DFT results

[GGA-PBEsol] Ge3N4 in #220: unit cell volume (28 atoms) = 316.2 Å³
[r²SCAN] AgInTe2 in #33: unit cell volume (Z = 4) = 546.1 Å³
[DFT-LDA] Hf2Mn3Ru in R-3m (remark: doubtful): unit cell volume (hexagonal axes) = 247.5 Å³, number of formula units Z = 3, volume per atom = 13.75 Å³
[HSE] NaInSi2P4 in #82: unit cell volume = 347.0 Å³, number of formula units Z = 2
[r2SCAN+rVV10] Tl3InPu2Te6 in C2/m: unit cell volume (24 atoms) = 831.4 Å³
[rev-vdW-DF2] W2S3Se in P21/m: unit cell volume = 224.3 Å³, number of formula units Z = 2, volume per atom = 18.69 Å³
[r²SCAN] Pt2Zn2Si in #164: unit cell volume (Z = 1) = 77.95 Å³
[r²SCAN] AgCu2In5 in #8: unit cell volume (16 atoms) = 329.8 Å³
[vdW-DF] SnZrO3 in #38: unit cell volume = 154.6 Å³, number of atoms in the cell = 10
[r2SCAN+rVV10] Co2Te3 in C2/m: unit cell volume (Z = 4) = 440.0 Å³
[HSE] TiV2C in #63: unit cell volume (Z = 4) = 180.4 Å³
[PET-MAD-S 1.6 (machine-learned potential)] HfRh in #123: unit cell volume (Z = 1) = 34.72 Å³
[r²SCAN] Nb2InB in R-3m: unit cell volume (hexagonal axes) = 198.5 Å³, number of formula units Z = 3
[r²SCAN] wurtzite CdS in #186: unit cell volume (Z = 2) = 101.6 Å³
[r²SCAN] Zr3Tc in #71: unit cell volume (Z = 2) = 164.7 Å³
[GFN1-xTB (tight binding)] ZrMo2Se8 in #164: unit cell volume = 304.1 Å³, number of formula units Z = 1
[GGA-PBE] Ti2VSi in Fm-3m: unit cell volume = 234.7 Å³, number of atoms in the cell = 16
[DFT-LDA] ZrRuAl2 in #216: unit cell volume (16 atoms) = 244.6 Å³
[r²SCAN] MoRu5CoAl5 in #119: unit cell volume (Z = 2) = 317.8 Å³
[r²SCAN] SrNi2Sb4 in #139: unit cell volume = 377.2 Å³, number of atoms in the cell = 14
[r²SCAN] Ti4Pd2Zn in #166: unit cell volume (hexagonal axes) = 326.6 Å³, number of atoms in the cell = 21
[GGA-PBEsol] Zn2AsI in #160: unit cell volume (hexagonal axes, Z = 3) = 321.1 Å³
[TPSS] L12 Ni3Fe in Pm-3m: unit cell volume = 43.00 Å³, number of atoms in the cell = 4, volume per atom = 10.75 Å³
[MACE-MPA-0 (machine-learned potential)] HfNbCN in #123: unit cell volume (4 atoms) = 46.07 Å³